- AlAsO4 in C2221: DFT-r2SCAN nearest neighbours (As–O) 1.67 Å, nearest neighbours (Al–O) 1.75 Å
- HfZr₈Co₂ in P1̄: DFT-r2SCAN nearest neighbours (Hf–Co) 2.52 Å, nearest neighbours (Zr–Co) 2.55 Å
- CsV₃O₆(TeO₃)₂ in P6₃: DFT-r2SCAN nearest neighbours (V–O) 1.65 Å, nearest neighbours (Te–O) 1.88 Å, nearest neighbours (Cs–O) 3.09 Å
- ZrNiP in P6̄m2: DFT-r2SCAN nearest neighbours (Ni–P) 2.16 Å, nearest neighbours (Zr–Ni) 2.83 Å
- Ba2NpSnS6 in P21/c: r2SCAN+rVV10 nearest neighbours (Sn–S) 2.55 Å, nearest neighbours (Np–S) 2.65 Å, nearest neighbours (Ba–S) 3.15 Å
- AuGeTe in P1: r2SCAN+rVV10 nearest neighbours (Au–Ge) 2.46 Å, nearest neighbours (Ge–Ge) 2.48 Å, nearest neighbours (Ge–Te) 2.65 Å, nearest neighbours (Au–Te) 2.67 Å
- P₂I₂O₉ in Cc: DFT-r2SCAN nearest neighbours (P–O) 1.53 Å, nearest neighbours (I–O) 1.73 Å
- HfAgAu₄ in C2/m: DFT-r2SCAN nearest neighbours (Au–Au) 2.84 Å, nearest neighbours (Ag–Au) 2.87 Å, nearest neighbours (Hf–Au) 2.89 Å
- C₁₇H₁₃ClO₆ in P1̄: r2SCAN+rVV10 nearest neighbours (C–H) 1.08 Å, nearest neighbours (C–O) 1.19 Å, nearest neighbours (C–C) 1.38 Å, nearest neighbours (C–Cl) 1.80 Å
- NbCrPd₁₄ in P4/mmm: DFT-r2SCAN nearest neighbours (Cr–Pd) 2.73 Å, nearest neighbours (Nb–Pd) 2.73 Å, nearest neighbours (Pd–Pd) 2.73 Å
- U3Cu4Ge4 in Immm: DFT-r2SCAN nearest neighbours (Cu–Cu) 2.46 Å, nearest neighbours (Cu–Ge) 2.48 Å, nearest neighbours (U–Ge) 2.96 Å, nearest neighbours (U–Cu) 3.03 Å
- Pb₂SnCl₆ in P4₂/mnm: r2SCAN+rVV10 nearest neighbours (Sn–Cl) 2.81 Å, nearest neighbours (Pb–Cl) 2.86 Å